[r2SCAN] CaScS2 (space group No. 194): electronic DOS in a window of about ±0.2 eV centered on the Fermi energy = 0.429 states/eV per atom
[r2SCAN+rVV10] La2ZrSe5 (space group No. 62): B/G = 2.02, longitudinal speed of sound = 4.30 km/s, S-wave velocity VS = 2.35 km/s, average sound velocity = 2.62 km/s, Debye temperature θD = 267 K, minimal lattice thermal conductivity (k_min) = 0.59 W m-1 K-1
[r2SCAN+U+rVV10 shifted to the HSE06 gap] AgVBr4 (space group No. 15): refractive index (589 nm, nearly ⊥ ab plane) = 2.24, refractive index for 589 nm light polarised at an angle of 9° to the a-axis = 2.60, refractive index nb at 589 nm = 3.38
[r2SCAN] Bi3Ga5O12 (space group Ia-3d): modulus of elasticity in shear = 72 GPa, Young's modulus E = 188 GPa
[r2SCAN+rVV10] Rb4OI2 (space group I4/mmm): effective hole mass parallel to the ab plane = 1.0 m0
[r2SCAN] ScPtCuAl (space group No. 216): optical reflectivity R at 450 nm = 35 %, optical reflectivity R at 550 nm = 47 %, optical reflectivity R at 633 nm = 65 %, optical reflectivity R at 650 nm = 66 %
[LDA] Ba3P (111) (space group No. 12): specific surface energy = 0.39 J m⁻²
[r2SCAN+rVV10] cubic Ir (111)/cubic Cs2ZrCl6 (111) junction (remark: this method failed a lab check: work of separation): W_sep = 0.428 J m⁻²
[HSE06 + SOC] CuPtAsS2 (space group No. 36): thermoelectric power of the undoped crystal parallel to the a axis at 300 K = 138 uV/K, thermoelectric power of the undoped crystal parallel to the a axis at 600 K = 78 uV/K, thermoelectric power of the undoped crystal parallel to the a axis at 900 K = 42 uV/K, Seebeck tensor component Sbb at 300 K without doping = -308 uV/K, Seebeck tensor component Sbb at 600 K without doping = -182 uV/K, Seebeck tensor component Sbb at 900 K without doping = -121 uV/K
[r2SCAN+rVV10 shifted to the HSE06 gap] C17H13BrN4O2S (space group No. 2): refractive index for 589 nm light polarised at an angle of 27° to the a-axis = 1.60, refractive index n at 51° from [010] (λ = 589 nm) = 2.04, index of refraction at 589 nm for light polarized 23° from the c-axis = 2.25
[r2SCAN] AgIn (space group No. 11): density of electronic states at εF = 0.27 per eV per atom
[r2SCAN+rVV10] BaSrAuBi (space group F-43m): convex hull distance ΔE_hull = 44 meV per atom, energy of cohesion = 3.62 eV per atom, calculated density = 7.87 g cm⁻³, ΔEf with SOC = -0.964 eV per atom